rMS-RPBEl predicts that Ir7 Sn1 (space group Fm-3m) has a unit cell volume (32 atoms) of 466.5 Å³.